compound	symmetry	theory	result
simple cubic Sb	-	GGA-PBEsol	unit-cell volume (1 atom) 28.75 Å³
HgAsP	R3m, rhombohedral	GGA-PBEsol	cell volume (hexagonal axes, Z = 3) 213.1 Å³; volume per atom 23.68 Å³
fluorite CaF2	-	PBE+D3	unit cell volume (12 atoms) 167.1 Å³; volume per atom 13.93 Å³
ZrS2	R-3m, rhombohedral	rVV10	conventional cell volume (hexagonal axes, 18 atoms) 420.2 Å³; volume per atom 23.35 Å³
CaScPt2Al	I-4m2	mBEEF	unit cell volume (Z = 2) 203.7 Å³
Ra2InO3Br	P4/nmm, tetragonal	r²SCAN	unit cell volume 300.3 Å³; number of atoms in the cell 14
alpha-BeH2	Ibam	HSE	cell volume (36 atoms) 280.1 Å³
anti-rutile Ti2N	-	PET-OMat-S (machine-learned potential)	conventional cell volume (6 atoms) 74.66 Å³; volume per atom 12.44 Å³
Cd6S5Te	P3m1, trigonal	PBEsol+U	volume of the unit cell (12 atoms) 315.2 Å³; volume per atom 26.27 Å³
MgCd4O5	I4/mmm, tetragonal	r2SCAN+rVV10	cell volume 246.2 Å³; number of formula units Z 2
Pd2HfO6	Pbcn	r²SCAN	volume of the conventional unit cell 397.8 Å³; number of formula units Z 4
Ga3PO7	R3m	GGA-PBE	unit-cell volume (hexagonal axes) 379.7 Å³; number of atoms in the cell 33; volume per atom 11.51 Å³
CsCl-type CsBr	-	PBE+D3(BJ)	volume of the unit cell (2 atoms) 80.05 Å³
AgBiOSe	P4/nmm, tetragonal	SevenNet-l3i5+D3(BJ) (machine-learned potential)	unit cell volume 149.5 Å³; number of formula units Z 2
KGaSiO4	P63	GGA-PBEsol	unit cell volume 207.8 Å³; number of formula units Z 2
ZrAuCu2Ni2	Imm2, orthorhombic	SevenNet-0 (machine-learned potential)	cell volume V 165.4 Å³; number of atoms in the cell 12
Sr2TiSnO6	I4/m, tetragonal	GGA-PBEsol	unit cell volume 250.5 Å³; number of atoms in the cell 20
K3SF	Pm-3m, cubic	WC	volume of the unit cell 124.5 Å³; number of formula units Z 1
Sc2ZrNi2CuSn3	Imm2, orthorhombic	r²SCAN	cell volume V (18 atoms) 348.8 Å³; volume per atom 19.38 Å³
LiCuSn	P63/mmc	GGA-PBEsol	volume of the conventional unit cell (Z = 2) 98.34 Å³
Lu4SbSe3	I4/mmm, tetragonal	HSEsol	unit cell volume (16 atoms) 369.1 Å³
BaPb2Ti3O9	Cmmm, orthorhombic	GGA-PBE	volume of the unit cell 383.8 Å³; number of atoms in the cell 30; volume per atom 12.79 Å³
BaNiRuO6	C2, monoclinic	r2SCAN+U	unit cell volume (Z = 2) 254.5 Å³
Sb3GaSe3STe2	Cm, monoclinic	rev-vdW-DF2	volume of the conventional unit cell (20 atoms) 549.1 Å³
Sn7S2Se2Te3	C2/m, monoclinic	GGA-PBEsol	unit cell volume (28 atoms) 769.7 Å³
NbW2Mo	Fm-3m, cubic	r2SCAN-L	volume of the conventional unit cell 262.9 Å³; number of atoms in the cell 16
CsTlK2I4	P2/m, monoclinic	MS-PBEl	unit cell volume (8 atoms) 416.8 Å³; volume per atom 52.10 Å³
In3GaP3Sb	Pm	HSE	cell volume (8 atoms) 211.8 Å³
Hg4GaVO8	F222, orthorhombic	PBE+D3(BJ)	unit-cell volume 847.9 Å³; number of atoms in the cell 56
Ca2PdPtGa4Sn2	Amm2, orthorhombic	HSE	unit cell volume 425.4 Å³; number of atoms in the cell 20
B2 WMo	Pm-3m	GGA-PBE	cell volume V 31.97 Å³; number of formula units Z 1
Ga3AsSb2	I-4m2, tetragonal	PET-OMat-S (machine-learned potential)	unit cell volume 334.7 Å³; number of atoms in the cell 12; volume per atom 27.89 Å³